DFT results

Q: What does r²SCAN give for orthorhombic Ag2BiMnS4 (Pmn21, #31)?
A: The Mn-site Vzz is 0.45 ×10²¹ V/m², the η of the EFG at Mn is 0.41, the modulus of the manganese nuclear quadrupole coupling e²Qq/h is 3.59 MHz and the frequency of the uppermost Mn NQR line is 1.04 MHz.

Q: What does r²SCAN give for tetragonal Sc5Ni2As (I4/mcm, #140)?
A: The Ni-site Vzz is 5.38 ×10²¹ V/m², the η of the EFG at Ni is 0.01, the modulus of the nickel nuclear quadrupole coupling e²Qq/h is 21.1 MHz, the frequency of the uppermost Ni NQR line is 10.5 MHz, the As-site Vzz is 4.57 ×10²¹ V/m² and the η of the EFG at As is 0.00.

Task: estimate the r²SCAN result for tetragonal Li7CoN4 (P42/nmc, #137).
Answer: Co-site Vzz 2.28 ×10²¹ V/m², η of the EFG at Co 0.00, modulus of the cobalt nuclear quadrupole coupling e²Qq/h 23.1 MHz, frequency of the uppermost Co NQR line 4.96 MHz, N-site Vzz 5.60 ×10²¹ V/m² and η of the EFG at N 0.22

Task: estimate the r²SCAN result for Li8PuS6 (R-3).
Answer: S-site Vzz 1.35 ×10²¹ V/m², η of the EFG at S 0.84, modulus of the sulfur nuclear quadrupole coupling e²Qq/h 2.26 MHz and frequency of the uppermost S NQR line 1.26 MHz

Q: What does r2SCAN+rVV10 give for orthorhombic Ca5Al2Bi6 (Pbam, #55)?
A: The Al-site Vzz is 1.11 ×10²¹ V/m², the η of the EFG at Al is 0.26, the modulus of the aluminum nuclear quadrupole coupling e²Qq/h is 3.94 MHz and the frequency of the uppermost Al NQR line is 1.17 MHz.

Task: estimate the r²SCAN result for tetragonal Sr2La4Sn3O2 (I4/mmm, #139).
Answer: Sr-site Vzz -2.78 ×10²¹ V/m², η of the EFG at Sr 0.00, modulus of the strontium nuclear quadrupole coupling e²Qq/h 20.5 MHz, frequency of the uppermost Sr NQR line 3.41 MHz, La-site Vzz -7.89 ×10²¹ V/m² and η of the EFG at La 0.52

Q: What does r²SCAN give for tetragonal YSc3Ga4 (P4/mmm, #123)?
A: The Y-site Vzz is -1.08 ×10²¹ V/m², the η of the EFG at Y is 0.00, the Ga-site Vzz is 0.53 ×10²¹ V/m², the η of the EFG at Ga is 0.89, the modulus of the gallium nuclear quadrupole coupling e²Qq/h is 2.18 MHz and the frequency of the uppermost Ga NQR line is 1.23 MHz.

Q: What does r2SCAN+rVV10 give for orthorhombic La2PS (Pmmn, #59)?
A: The P-site Vzz is 0.57 ×10²¹ V/m², the η of the EFG at P is 0.83, the S-site Vzz is 0.32 ×10²¹ V/m², the η of the EFG at S is 0.86, the modulus of the sulfur nuclear quadrupole coupling e²Qq/h is 0.539 MHz and the frequency of the uppermost S NQR line is 0.301 MHz.